DFT results

LAK run on Li₄TaCo₃O₈ (R3̄m, rhombohedral) (remark: another spin order may be lower) finished: magnetic moment per formula unit = 10.00 μB
r²SCAN+rVV10 run on KrF₂ (P2₁2₁2₁, orthorhombic) finished: magnetic moment = 0.00 μB per formula unit
r2SCAN run on Y₄CTe (C2/c, monoclinic) finished: total magnetic moment = 0.25 μB per formula unit
r2SCAN run on FeNi₄Cu₂ (C2/m, monoclinic) finished: total magnetic moment = 5.33 μB/formula unit
r2SCAN run on Ta₄VB₂As (I4/mcm, tetragonal) finished: total spin moment per formula unit = 0.00 μB
r2SCAN run on Co₉Ga₈Sb₂ (C2/m, monoclinic) finished: total magnetic moment = 0.00 μB per formula unit
HISS run on Be₃Mn₄Si₃O₁₂S (P4̄3n, cubic) (remark: not the ground state) finished: magnetic moment = 20.00 μB per formula unit
r2SCAN run on Li₄₇N₁₁Te₇ (Cm, monoclinic) finished: magnetic moment = 0.00 μB per formula unit